* strontium cadmium silicide (Sr2CdSi) (No. 38): MS2 volume of the unit cell 253.1 Å³, number of formula units Z 2
* Ag2SiSeTe2 (No. 36): HSE volume of the unit cell (Z = 4) 685.6 Å³